{"compound": "La2B3C", "space_group": "Imm2, no. 44", "method": "PET-OMAD-S (machine-learned potential)", "volume of the conventional unit cell (Z = 2) [Å³]": 152.4}
{"compound": "L21 Co2HfSn", "method": "r2SCAN", "volume of the conventional unit cell (Z = 4) [Å³]": 240.8}
{"compound": "1T-zirconium disulfide", "method": "PBE", "volume of the conventional unit cell (Z = 1) [Å³]": 79.47}
{"compound": "PbSnPCl", "space_group": "R3m", "method": "PET-OMat-S (machine-learned potential)", "volume of the conventional unit cell (hexagonal axes, Z = 3) [Å³]": 335.6}
{"compound": "W4MnFeB4", "space_group": "P4/m, no. 83", "method": "PBE", "volume of the conventional unit cell [Å³]": 105.6, "number of atoms in the cell": 10}
{"compound": "La2ScTiO6", "space_group": "Fm-3m, no. 225", "method": "LAK", "volume of the conventional unit cell [Å³]": 526.5, "number of formula units Z": 4, "volume per atom [Å³]": 13.16}
{"compound": "Ba3(AsO4)2", "space_group": "R-3m", "method": "HSE06", "volume of the conventional unit cell (hexagonal axes) [Å³]": 619.7, "number of formula units Z": 3, "volume per atom [Å³]": 15.89}
{"compound": "HfTi3Au4", "space_group": "Fmm2", "method": "HSE06", "volume of the conventional unit cell [Å³]": 564.9, "number of formula units Z": 4}
{"compound": "LiTlPaS4", "space_group": "P21/m", "method": "r2SCAN", "volume of the conventional unit cell [Å³]": 321.2, "number of atoms in the cell": 14}
{"compound": "Mg4In8SbAs3", "space_group": "Cm, no. 8", "method": "PBEsol", "volume of the conventional unit cell [Å³]": 791.5, "number of formula units Z": 2}
{"compound": "Y2Ge3Cl12", "space_group": "P-3, no. 147", "method": "r2SCAN+D4", "volume of the conventional unit cell (Z = 1) [Å³]": 472.3}
{"compound": "W2Pt3", "space_group": "I4/mmm, no. 139", "method": "r2SCAN", "volume of the conventional unit cell [Å³]": 153.1, "number of atoms in the cell": 10, "volume per atom [Å³]": 15.31}